Formula  Space group  Functional  Result
rock-salt PbTe  -  PBE  volume of the unit cell 283.4 Å³; number of atoms in the cell 8
intermetallic CoPd  R3̄m  r2SCAN  volume of the unit cell (hexagonal axes, 6 atoms) 78.60 Å³
Cu₂CdSnTe₂Se₂  Fmm2  r2SCAN+rVV10  volume of the unit cell (Z = 4) 860.5 Å³
HgAl2Te4  P-42m  PBEsol  volume of the unit cell (Z = 1) 221.9 Å³; volume per atom 31.71 Å³
CaAu₂P₄ (calcium gold phosphide)  Fddd  r2SCAN  volume of the unit cell (56 atoms) 1208 Å³
Ba₂Pt₄Bi₃Sb (barium platinum bismuth antimonide)  P4̄m2  r2SCAN+rVV10  volume of the unit cell (Z = 1) 255.8 Å³
Y₂FePt₄Si₃ (yttrium iron platinum silicide)  P4̄m2  r2SCAN  volume of the unit cell (Z = 1) 172.3 Å³; volume per atom 17.23 Å³
In₂GaN₃ (indium gallium nitride)  Imm2  PBEsol  volume of the unit cell (12 atoms) 168.1 Å³
intermetallic Mg₃IrCu  Cmcm  r2SCAN  volume of the unit cell (20 atoms) 324.6 Å³; volume per atom 16.23 Å³
CsCl-type YIr  -  SevenNet-l3i5 (machine-learned potential)  volume of the unit cell (Z = 1) 40.64 Å³
Ag₂Mn₂TiSe₆ (silver manganese titanium selenide)  P3̄1m  PBEsol  volume of the unit cell (11 atoms) 221.0 Å³
InCu3O2  R-3m  PBEsol  volume of the unit cell (hexagonal axes, 18 atoms) 276.5 Å³; volume per atom 15.36 Å³
K2NiF4-type Rb₂MgF₄  I4/mmm  PBEsol  volume of the unit cell (14 atoms) 225.7 Å³
InAlWS6  P-31c  PBEsol  volume of the unit cell 352.6 Å³; number of formula units Z 2
SrGePN3  P212121  r2SCAN  volume of the unit cell 324.7 Å³; number of formula units Z 4; volume per atom 13.53 Å³
SnSb₂Te₄  R3̄m  rev-vdW-DF2  volume of the unit cell (hexagonal axes) 685.3 Å³; number of formula units Z 3